Calculated properties

Q: What does mBEEF give for Cd4Bi2O (space group I4/mmm)?
A: The unit cell volume (14 atoms) is 337.2 Å³ and the volume per atom is 24.08 Å³.

Q: What does DFT-r2SCAN give for Hf4Zr2Mo2ON (space group I4/mmm)?
A: The unit cell volume (Z = 2) is 335.2 Å³.

Q: What does DFT-HSE06 give for strontium iodide (SrI2) (space group P42/mnm)?
A: The unit cell volume (6 atoms) is 297.0 Å³ and the volume per atom is 49.50 Å³.

Q: What does DFT-r2SCAN give for RhCu2 (space group I4/mmm)?
A: The unit cell volume is 73.98 Å³ and the number of atoms in the cell is 6.